| Compound | Space group | Method | Remark | Result |
|---|---|---|---|---|
| monoclinic Li4Sc3Zr7Co8Cu3Sn6Sb4 | Cm | r2SCAN | - | cell volume V 1189 Å³; number of atoms in the cell 70 |
| orthorhombic Mg3FeO4 | Cmmm | r2SCAN+rVV10 | not the ground state | cell volume V (Z = 2) 150.9 Å³ |
| tetragonal lithium hydroxide (LiOH) | P4/nmm | r2SCAN+D3(BJ) | - | cell volume V (6 atoms) 50.02 Å³ |
| orthorhombic PrEuTiO4 | Pna2_1 | r2SCAN+U | - | cell volume V 387.8 Å³; number of atoms in the cell 28 |